Calculated properties

With r2SCAN+rVV10, we obtain for Br6 Na1 O2 Os2 in Immm a volume of 23 Å³/atom.